Al2 Mn1 Ni5 (I4/mmm) by DFT (PBEsol) (remark: another spin order may be lower) → magnetic moment 4.06 μB per formula unit